formula; space group; system; functional; remark; result
MgZn₆O₇; R3m, no. 160; -; DFT (PBEsol); -; wavenumber of the lowest-lying optical phonon at the Brillouin zone centre (negative if imaginary) 41.85 cm-1
NbTaMo₄; Cmmm, no. 65; -; DFT (PBEsol); -; wavenumber of the lowest-lying optical phonon at the Brillouin zone centre (negative if imaginary) 163.2 cm-1
Au3VSe4; P-43m; +1.5% biaxial strain in the (110) plane, other dimensions held; hybrid DFT (HSE06); -; wavenumber of the lowest-lying optical phonon at the Brillouin zone centre (negative if imaginary) 29.60 cm-1
Ta₄Nb₄NiPd₃; I4mm, no. 107; P = 3 GPa; PET-OMAD-S (machine-learned potential); -; wavenumber of the lowest-lying optical phonon at the Brillouin zone centre (negative if imaginary) 49.12 cm-1
BiGeTe2; R-3m; -; vdW-DF; -; wavenumber of the lowest-lying optical phonon at the Brillouin zone centre (negative if imaginary) 27.00 cm-1
wurtzite ZnS; P6₃mc, no. 186; -; DFT-LDA; -; wavenumber of the lowest-lying optical phonon at the Brillouin zone centre (negative if imaginary) 71.86 cm-1
La₆AsP₃Se₂; C2, no. 5; under biaxial strain of +2.4% in the (100) plane; PET-OMat-S (machine-learned potential); -; wavenumber of the lowest-lying optical phonon at the Brillouin zone centre (negative if imaginary) 83.70 cm-1
CaPd₂SiP; I4mm, no. 107; -; DFT (r2SCAN); -; wavenumber of the lowest-lying optical phonon at the Brillouin zone centre (negative if imaginary) 88.93 cm-1
MnPtBr6; R-3; -; DFT (r2SCAN); not the ground state; wavenumber of the lowest-lying optical phonon at the Brillouin zone centre (negative if imaginary) 64.87 cm-1
B₆Ge; R3̄m, no. 166; -; PET-OMat-S (machine-learned potential); -; wavenumber of the lowest-lying optical phonon at the Brillouin zone centre (negative if imaginary) 135.6 cm-1
Ba₃Hg₂Cd₂As₄; P3̄m1, no. 164; -; hybrid DFT (HSE06); -; wavenumber of the lowest-lying optical phonon at the Brillouin zone centre (negative if imaginary) -31.50 cm-1
Ba₂Pd₂SiGe₅; Amm2, no. 38; +2.4% [010]/[100] shear strain; DFT (r2SCAN); -; wavenumber of the lowest-lying optical phonon at the Brillouin zone centre (negative if imaginary) 79.81 cm-1
pyrite-type SnO₂; Pa3̄, no. 205; +1.5% [110]/[001] shear strain; rigid-ion Morse (force field); -; wavenumber of the lowest-lying optical phonon at the Brillouin zone centre (negative if imaginary) 125.6 cm-1
La₂AsS; P4/mmm, no. 123; -; HISS; -; wavenumber of the lowest-lying optical phonon at the Brillouin zone centre (negative if imaginary) 87.06 cm-1
InB₄AsSb₄; R3m, no. 160; -; PET-OMat-S (machine-learned potential); -; wavenumber of the lowest-lying optical phonon at the Brillouin zone centre (negative if imaginary) 24.82 cm-1
SrMoFeP₂; I4̄m2, no. 119; -; DFT (PBEsol); -; wavenumber of the lowest-lying optical phonon at the Brillouin zone centre (negative if imaginary) 103.6 cm-1
Nb2V4N3; C2; -; hybrid DFT (HSE06); -; wavenumber of the lowest-lying optical phonon at the Brillouin zone centre (negative if imaginary) 167.3 cm-1
LiZn₂GaS₄; I4̄2m, no. 121; -; MACE-MPA-0 (machine-learned potential); -; wavenumber of the lowest-lying optical phonon at the Brillouin zone centre (negative if imaginary) 97.00 cm-1
CaBi₂O₆; P3̄1m, no. 162; under biaxial strain of -1% in the (0001) plane; BLYP+D3(BJ); -; wavenumber of the lowest-lying optical phonon at the Brillouin zone centre (negative if imaginary) 47.18 cm-1
SnCd₂SSe₂; P3m1, no. 156; -; DFT-LDA; -; wavenumber of the lowest-lying optical phonon at the Brillouin zone centre (negative if imaginary) 65.77 cm-1
Li₂In₂Se₃Te; C2, no. 5; -; DFT (r2SCAN); -; "wavenumber of the lowest-lying optical phonon at the Brillouin zone centre (negative if imaginary) 58.57 cm-1; mean high-frequency relative permittivity 5.669; static refractive index n(0) averaged over directions 2.381"
BaSrPtGa; R3m, no. 160; P = 2 GPa; HSE03; -; wavenumber of the lowest-lying optical phonon at the Brillouin zone centre (negative if imaginary) 55.55 cm-1
Li₇TaO₆; R3, no. 146; under biaxial strain of +1.2% in the (0001) plane; DFT (r2SCAN); -; "wavenumber of the lowest-lying optical phonon at the Brillouin zone centre (negative if imaginary) 179.2 cm-1; mean high-frequency relative permittivity 3.229; static refractive index n(0) averaged over directions 1.797; birefringence Δn (ne − no) 0.028"
AlScN₂; C2/m, no. 12; under biaxial strain of +3% in the (100) plane; DFT (r2SCAN); -; "wavenumber of the lowest-lying optical phonon at the Brillouin zone centre (negative if imaginary) 74.34 cm-1; mean high-frequency relative permittivity 7.272; static refractive index n(0) averaged over directions 2.697"
SrMg₂As₂O₈; R3̄, no. 148; -; DFT (PBEsol); -; "wavenumber of the lowest-lying optical phonon at the Brillouin zone centre (negative if imaginary) 45.38 cm-1; mean high-frequency relative permittivity 3.279; static refractive index n(0) averaged over directions 1.811; birefringence Δn (ne − no) -0.021"
Ga₂Al₂N₃P; Cmm2, no. 35; under biaxial strain of +1% in the (001) plane; PET-MAD-S 1.6 (machine-learned potential); -; wavenumber of the lowest-lying optical phonon at the Brillouin zone centre (negative if imaginary) 158.5 cm-1
ZnZrNi₂; P4/mmm, no. 123; -; SevenNet-l3i5 (machine-learned potential); -; wavenumber of the lowest-lying optical phonon at the Brillouin zone centre (negative if imaginary) 117.5 cm-1
α-O; C2/m, no. 12; P = 6 GPa; rVV10; -; wavenumber of the lowest-lying optical phonon at the Brillouin zone centre (negative if imaginary) 58.92 cm-1
cinnabar (HgS); P3₂21, no. 154; under biaxial strain of -1.6% in the (112̄0) plane; rVV10; -; wavenumber of the lowest-lying optical phonon at the Brillouin zone centre (negative if imaginary) 36.41 cm-1
Ga₄SnSb₂Te; I4̄2m, no. 121; P = 2 GPa; DFT (PBEsol); -; wavenumber of the lowest-lying optical phonon at the Brillouin zone centre (negative if imaginary) 42.48 cm-1
UAu₂; P6/mmm, no. 191; -; DFT-LDA; not the ground state; wavenumber of the lowest-lying optical phonon at the Brillouin zone centre (negative if imaginary) 70.83 cm-1
MgHgZn₂Te₄; P3m1, no. 156; under biaxial strain of -2% in the (0001) plane; hybrid DFT (HSE06); -; wavenumber of the lowest-lying optical phonon at the Brillouin zone centre (negative if imaginary) 25.33 cm-1